{"compound": "CsSbS2", "space_group": "P21/c", "method": "phonons at Γ and the response to a field (r2SCAN+rVV10)", "static permittivity, as AMSET was given it": 16.6, "polar phonon's effective energy [meV]": 16}
{"compound": "MgAs4", "space_group": "P41212", "system": "temperature: 900, bands: hse06, carriers: electrons, doping: 19", "method": "phonons at Γ and the response to a field (r2SCAN+rVV10)", "static permittivity, as AMSET was given it": 14.4, "polar phonon's effective energy [meV]": 24}